Computed values

V in #229; LDA; unit cell volume (2 atoms): 25.05 Å³; volume per atom: 12.52 Å³
MgLuYAl in F-43m; PBEsol; unit cell volume (Z = 4): 373.5 Å³